h-BN, negative charge carriers (e⁻) by PBEsol on HSE06 bands (remark: The power factor isn't converged with the carriers' mesh of wavevectors) => drift mobility at 300 K 62 cm²/(V s), weighted mobility at 300 K 230 cm²/(V s), diffusion coefficient at 300 K 1.6 cm²/s, momentum relaxation time at 300 K 22 fs, acoustic branches share of resistance to nearest 5 percent 40, conductivity mass at 300 K 0.62 m_e
β-TeO$_{3}$, negative charge carriers (e⁻) by PBEsol on HSE06 bands => drift mobility at 300 K (a) 84 cm²/(V s), drift mobility at 300 K (c) 110 cm²/(V s)